DFT results

YGeSiH4BrF2 in P2/m, no. 10
functional: r2SCAN meta-GGA
magnetic moment: 0.00 μB per formula unit

Lu3Pt5Al6 intermetallic in Immm, no. 71
functional: r2SCAN meta-GGA
total moment μ_tot: 0.00 μB per formula unit

BiInSnGeTe6 in P-3
functional: r²SCAN+rVV10
magnetic moment: 0.00 μB per formula unit

CaCo3O13P3 in P21/m, no. 11
functional: r²SCAN+U
magnetic moment: 0.00 μB/formula unit